DFT results

## α′-Ag$_3$In [Pm$\bar{3}$m]
SevenNet-0 (machine-learned potential) results
conventional cell volume: 76.12 Å³
number of atoms in the cell: 4